First-principles data

r²SCAN predicts that Hf5W in P4/mmm has a mean density of states in a window of roughly ±0.2 eV centred on EF of 1.395 states/eV per atom, a directionally averaged bare plasma frequency of 4.837 eV, a Drude plasma frequency for light polarized in the basal plane of 5.496 eV, an intraband plasma energy for polarisation parallel to the c axis of 3.127 eV, a directionally averaged resistivity–mean free path product of 8.394 10⁻¹⁶ Ω m² and an in-plane ρλ product of 6.493 10⁻¹⁶ Ω m².
r2SCAN+rVV10 predicts that AuSnPSe3 in P-1 has an elastic modulus c24 of -1.7 GPa, an elastic modulus c25 of -1.6 GPa, an elastic modulus c26 of -4.5 GPa, an elastic modulus c34 of -3.1 GPa, an elastic modulus c35 of -3.5 GPa and an elastic modulus c36 of 0.3 GPa.